Computed values

HSE06 + SOC run on cubic BaF2 (Fm-3m), holes (remark: The holes are so heavy that they may hop rather than move in bands, which the calculation assumes) finished: peak thermoelectric power factor per relaxation time at 300 K = 33 ×10¹⁰ W/(m K² s), peak thermoelectric power factor per relaxation time at 600 K = 31 ×10¹⁰ W/(m K² s), peak thermoelectric power factor per relaxation time at 900 K = 30 ×10¹⁰ W/(m K² s)
r²SCAN + SOC run on beta-TeI (C2/m), n-type carriers (remark: The undoped crystal's own electrons and holes change the coefficient by 10 μV/K or more up to 10¹⁹ per cm³ at 900 K, and the second set's often at heavier doping and lower temperature too. Those values hang on the gap, and on giving electrons and holes the same relaxation time. r2SCAN usually makes a gap too narrow) finished: peak thermoelectric power factor per relaxation time at 300 K = 9.2 ×10¹⁰ W/(m K² s), peak thermoelectric power factor per relaxation time at 600 K = 19 ×10¹⁰ W/(m K² s), peak thermoelectric power factor per relaxation time at 900 K = 28 ×10¹⁰ W/(m K² s)
r²SCAN + SOC run on BaAl2Se4 (Cccm), n-type carriers finished: peak thermoelectric power factor per relaxation time at 300 K = 4.7 ×10¹⁰ W/(m K² s)
HSE06 + SOC run on CuPt-type In0.5Ga0.5P, holes finished: peak thermoelectric power factor per relaxation time at 300 K = 9.3 ×10¹⁰ W/(m K² s), peak thermoelectric power factor per relaxation time at 600 K = 32 ×10¹⁰ W/(m K² s), peak thermoelectric power factor per relaxation time at 900 K = 60 ×10¹⁰ W/(m K² s)
r²SCAN + SOC run on beta-LiGaO2, holes finished: peak thermoelectric power factor per relaxation time at 300 K = 12 ×10¹⁰ W/(m K² s), peak thermoelectric power factor per relaxation time at 600 K = 28 ×10¹⁰ W/(m K² s), peak thermoelectric power factor per relaxation time at 900 K = 36 ×10¹⁰ W/(m K² s)
r²SCAN + SOC run on AgZnPS4 (Pna2_1), holes finished: peak thermoelectric power factor per relaxation time at 300 K = 9.5 ×10¹⁰ W/(m K² s), peak thermoelectric power factor per relaxation time at 600 K = 16 ×10¹⁰ W/(m K² s), peak thermoelectric power factor per relaxation time at 900 K = 20 ×10¹⁰ W/(m K² s)
r²SCAN + SOC run on BiSe2 (C2/m), holes (remark: The undoped crystal's own electrons and holes change the coefficient by 10 μV/K or more up to 10¹⁸ per cm³ at 600 K and up to 10¹⁹ at 900 K, and the second set's often at heavier doping and lower temperature too. Those values hang on the gap, and on giving electrons and holes the same relaxation time. r2SCAN usually makes a gap too narrow. HSE06 gives these bands a gap of 0.99 eV) finished: peak thermoelectric power factor per relaxation time at 300 K = 26 ×10¹⁰ W/(m K² s), peak thermoelectric power factor per relaxation time at 600 K = 52 ×10¹⁰ W/(m K² s), peak thermoelectric power factor per relaxation time at 900 K = 73 ×10¹⁰ W/(m K² s)
r²SCAN + SOC run on RbLuSe2 (R-3m), holes finished: peak thermoelectric power factor per relaxation time at 300 K = 4.3 ×10¹⁰ W/(m K² s), peak thermoelectric power factor per relaxation time at 600 K = 11 ×10¹⁰ W/(m K² s), peak thermoelectric power factor per relaxation time at 900 K = 20 ×10¹⁰ W/(m K² s)
r²SCAN + SOC run on CaCu2O4 (Pmna), holes (remark: The undoped crystal's own electrons and holes change the coefficient by 10 μV/K or more up to 10¹⁹ per cm³ at 900 K, and the second set's often at heavier doping and lower temperature too. Those values, of which some even have their sign reversed, hang on the gap, and on giving electrons and holes the same relaxation time. r2SCAN usually makes a gap too narrow) finished: peak thermoelectric power factor per relaxation time at 300 K = 14 ×10¹⁰ W/(m K² s), peak thermoelectric power factor per relaxation time at 600 K = 25 ×10¹⁰ W/(m K² s), peak thermoelectric power factor per relaxation time at 900 K = 28 ×10¹⁰ W/(m K² s)
HSE06 + SOC run on monoclinic Y2O3 (C2/m), holes finished: peak thermoelectric power factor per relaxation time at 300 K = 19 ×10¹⁰ W/(m K² s), peak thermoelectric power factor per relaxation time at 600 K = 30 ×10¹⁰ W/(m K² s), peak thermoelectric power factor per relaxation time at 900 K = 32 ×10¹⁰ W/(m K² s)
HSE06 + SOC run on sodalite-type Sr4Al6WO16 (I-43m), n-type carriers finished: peak thermoelectric power factor per relaxation time at 300 K = 3.0 ×10¹⁰ W/(m K² s), peak thermoelectric power factor per relaxation time at 600 K = 8.5 ×10¹⁰ W/(m K² s), peak thermoelectric power factor per relaxation time at 900 K = 14 ×10¹⁰ W/(m K² s)
r²SCAN + SOC run on TlSe-type TlS, n-type carriers (remark: The undoped crystal's own electrons and holes change the coefficient by 10 μV/K or more up to 10¹⁸ per cm³ at 600 K and up to 10¹⁹ at 900 K, and the second set's often at heavier doping and lower temperature too. Those values hang on the gap, and on giving electrons and holes the same relaxation time. r2SCAN usually makes a gap too narrow. HSE06 gives these bands a gap of 1.04 eV) finished: peak thermoelectric power factor per relaxation time at 300 K = 10 ×10¹⁰ W/(m K² s), peak thermoelectric power factor per relaxation time at 600 K = 33 ×10¹⁰ W/(m K² s), peak thermoelectric power factor per relaxation time at 900 K = 56 ×10¹⁰ W/(m K² s)
r²SCAN + SOC run on NbCl4 (C2/m), electrons (remark: The undoped crystal's own electrons and holes change the coefficient by 10 μV/K or more up to 10¹⁸ per cm³ at 900 K, and the second set's often at heavier doping and lower temperature too. Those values hang on the gap, and on giving electrons and holes the same relaxation time. r2SCAN usually makes a gap too narrow. HSE06 gives these bands a gap of 2.02 eV) finished: peak thermoelectric power factor per relaxation time at 300 K = 7.1 ×10¹⁰ W/(m K² s), peak thermoelectric power factor per relaxation time at 600 K = 12 ×10¹⁰ W/(m K² s), peak thermoelectric power factor per relaxation time at 900 K = 12 ×10¹⁰ W/(m K² s)
HSE06 + SOC run on Cu2InAlTe4 (I-4), n-type carriers finished: peak relaxation-time-normalized power factor at 300 K with S at least 100 μV K⁻¹ in absolute value = 6.8 ×10¹⁰ W/(m K² s)
HSE06 + SOC run on Be2SnSiAs4 (I-4), holes finished: peak thermoelectric power factor per relaxation time at 300 K = 6.6 ×10¹⁰ W/(m K² s), peak thermoelectric power factor per relaxation time at 600 K = 26 ×10¹⁰ W/(m K² s), peak thermoelectric power factor per relaxation time at 900 K = 54 ×10¹⁰ W/(m K² s)
r²SCAN + SOC run on Ag2HgGeTe3Se (Cm), n-type carriers (remark: The undoped crystal's own electrons and holes change the coefficient by 10 μV/K or more up to 10¹⁸ per cm³ at 300 K, up to 10¹⁹ at 600 K and up to 10¹⁹ at 900 K, and the second set's often at heavier doping and lower temperature too. Those values hang on the gap, and on giving electrons and holes the same relaxation time. r2SCAN usually makes a gap too narrow. HSE06 gives these bands a gap of 0.38 eV) finished: peak relaxation-time-normalized power factor at 300 K with S at least 100 μV K⁻¹ in absolute value = 3.2 ×10¹⁰ W/(m K² s), peak relaxation-time-normalized power factor at 600 K with S at least 100 μV K⁻¹ in absolute value = 17 ×10¹⁰ W/(m K² s)
HSE06 + SOC run on CsMo3S3 (P63/m), electrons finished: peak thermoelectric power factor per relaxation time at 600 K = 4.6 ×10¹⁰ W/(m K² s), peak thermoelectric power factor per relaxation time at 900 K = 6.1 ×10¹⁰ W/(m K² s)
r²SCAN + SOC run on monoclinic Ga2S3 (Cc), n-type carriers finished: peak thermoelectric power factor per relaxation time at 300 K = 13 ×10¹⁰ W/(m K² s), peak thermoelectric power factor per relaxation time at 600 K = 27 ×10¹⁰ W/(m K² s), peak thermoelectric power factor per relaxation time at 900 K = 41 ×10¹⁰ W/(m K² s)
r²SCAN + SOC run on cubic CsSnCl3 (Pm-3m), n-type carriers (remark: The undoped crystal's own electrons and holes change the coefficient by 10 μV/K or more up to 10¹⁸ per cm³ at 900 K, and the second set's often at heavier doping and lower temperature too. Those values hang on the gap, and on giving electrons and holes the same relaxation time. r2SCAN usually makes a gap too narrow. HSE06 gives these bands a gap of 0.81 eV) finished: peak thermoelectric power factor per relaxation time at 300 K = 3.8 ×10¹⁰ W/(m K² s), peak thermoelectric power factor per relaxation time at 600 K = 17 ×10¹⁰ W/(m K² s), peak thermoelectric power factor per relaxation time at 900 K = 38 ×10¹⁰ W/(m K² s)
r²SCAN + SOC run on Bi3AsS3 (P2_1/m), holes (remark: The undoped crystal's own electrons and holes change the coefficient by 10 μV/K or more up to 10¹⁹ per cm³ at 300 K, up to 10²⁰ at 600 K and up to 10²⁰ at 900 K, and the second set's often at heavier doping and lower temperature too. Those values hang on the gap, and on giving electrons and holes the same relaxation time. r2SCAN usually makes a gap too narrow. HSE06 gives these bands a gap of 0.05 eV) finished: peak thermoelectric power factor per relaxation time at 300 K = 13 ×10¹⁰ W/(m K² s), peak thermoelectric power factor per relaxation time at 600 K = 31 ×10¹⁰ W/(m K² s), peak thermoelectric power factor per relaxation time at 900 K = 50 ×10¹⁰ W/(m K² s)
r²SCAN + SOC run on thortveitite-type In2Ge2O7 (C2/m), n-type carriers finished: peak thermoelectric power factor per relaxation time at 300 K = 2.1 ×10¹⁰ W/(m K² s), peak thermoelectric power factor per relaxation time at 600 K = 5.9 ×10¹⁰ W/(m K² s), peak thermoelectric power factor per relaxation time at 900 K = 11 ×10¹⁰ W/(m K² s)
r²SCAN + SOC run on CaB4O6F2 (P-1), n-type carriers finished: peak thermoelectric power factor per relaxation time at 300 K = 3.5 ×10¹⁰ W/(m K² s), peak thermoelectric power factor per relaxation time at 600 K = 9.6 ×10¹⁰ W/(m K² s), peak thermoelectric power factor per relaxation time at 900 K = 17 ×10¹⁰ W/(m K² s)
HSE06 + SOC run on Ag3PSe4 (I-42m), n-type carriers finished: peak relaxation-time-normalized power factor at 600 K with S at least 100 μV K⁻¹ in absolute value = 4.1 ×10¹⁰ W/(m K² s), peak relaxation-time-normalized power factor at 900 K with S at least 100 μV K⁻¹ in absolute value = 13 ×10¹⁰ W/(m K² s)
r²SCAN + SOC run on CaAl4O7 (C2/c), holes (remark: The holes are so heavy that they may hop rather than move in bands, which the calculation assumes) finished: peak thermoelectric power factor per relaxation time at 300 K = 12 ×10¹⁰ W/(m K² s), peak thermoelectric power factor per relaxation time at 600 K = 11 ×10¹⁰ W/(m K² s), peak thermoelectric power factor per relaxation time at 900 K = 10 ×10¹⁰ W/(m K² s)
r²SCAN + SOC run on LaBiS3 (P21/m), electrons (remark: The undoped crystal's own electrons and holes change the coefficient by 10 μV/K or more up to 10¹⁸ per cm³ at 900 K, and the second set's often at heavier doping and lower temperature too. Those values hang on the gap, and on giving electrons and holes the same relaxation time. r2SCAN usually makes a gap too narrow. HSE06 gives these bands a gap of 1.32 eV) finished: peak thermoelectric power factor per relaxation time at 300 K = 4.7 ×10¹⁰ W/(m K² s), peak thermoelectric power factor per relaxation time at 600 K = 12 ×10¹⁰ W/(m K² s), peak thermoelectric power factor per relaxation time at 900 K = 17 ×10¹⁰ W/(m K² s)
r²SCAN + SOC run on CuC2N3 (Cmcm), electrons finished: peak relaxation-time-normalized power factor at 600 K with S at least 100 μV K⁻¹ in absolute value = 22 ×10¹⁰ W/(m K² s)
HSE06 + SOC run on In2TeSe4 (I4/m), electrons finished: peak relaxation-time-normalized power factor at 600 K with S at least 100 μV K⁻¹ in absolute value = 20 ×10¹⁰ W/(m K² s), peak relaxation-time-normalized power factor at 900 K with S at least 100 μV K⁻¹ in absolute value = 41 ×10¹⁰ W/(m K² s)
r²SCAN + SOC run on Na3CaMg3AlF14 (R-3m), n-type carriers finished: peak thermoelectric power factor per relaxation time at 300 K = 3.2 ×10¹⁰ W/(m K² s), peak thermoelectric power factor per relaxation time at 600 K = 8.7 ×10¹⁰ W/(m K² s), peak thermoelectric power factor per relaxation time at 900 K = 15 ×10¹⁰ W/(m K² s)
HSE06 + SOC run on Ba2SrB2S6 (C2/m), n-type carriers finished: peak thermoelectric power factor per relaxation time at 300 K = 6.9 ×10¹⁰ W/(m K² s), peak thermoelectric power factor per relaxation time at 600 K = 19 ×10¹⁰ W/(m K² s), peak thermoelectric power factor per relaxation time at 900 K = 28 ×10¹⁰ W/(m K² s)
HSE06 + SOC run on Bi2MgO6 (P42/mnm), holes finished: peak thermoelectric power factor per relaxation time at 300 K = 5.0 ×10¹⁰ W/(m K² s), peak thermoelectric power factor per relaxation time at 600 K = 13 ×10¹⁰ W/(m K² s), peak thermoelectric power factor per relaxation time at 900 K = 21 ×10¹⁰ W/(m K² s)
HSE06 + SOC run on CdGaSbSe (R3m), electrons finished: peak thermoelectric power factor per relaxation time at 300 K = 1.0 ×10¹⁰ W/(m K² s), peak thermoelectric power factor per relaxation time at 600 K = 4.0 ×10¹⁰ W/(m K² s), peak thermoelectric power factor per relaxation time at 900 K = 14 ×10¹⁰ W/(m K² s)
r²SCAN + SOC run on BaZnV2O7 (P21/c), holes (remark: The holes are so heavy that they may hop rather than move in bands, which the calculation assumes) finished: peak thermoelectric power factor per relaxation time at 300 K = 6.8 ×10¹⁰ W/(m K² s), peak thermoelectric power factor per relaxation time at 600 K = 8.0 ×10¹⁰ W/(m K² s), peak thermoelectric power factor per relaxation time at 900 K = 8.7 ×10¹⁰ W/(m K² s)